HSE06 run on triclinic MnV₃Sb₂(PO₄)₆ [P1] finished: calculated minimum direct band gap = 1.71 eV, calculated SOC-corrected band gap = 1.69 eV
GW (G0W0@r²SCAN) run on rhombohedral CaCrF₆ [R-3] finished: calculated minimum direct band gap = 3.82 eV, calculated SOC-corrected band gap = 3.70 eV, magnitude of the valence-band-edge exchange splitting = 2.44 eV, energy separation between the spin-up and spin-down conduction band minima = 1.38 eV, quasiparticle weight at the valence band maximum = 0.71, Z(CBM) = 0.71
GW (G0W0@r²SCAN) run on tetragonal CaC₂ [I4/mmm] finished: calculated minimum direct band gap = 4.73 eV, quasiparticle weight at the valence band maximum = 0.76, Z(CBM) = 0.82
r²SCAN+U+rVV10 run on Cs2VBr5 [I4mm] finished: calculated minimum direct band gap = 1.43 eV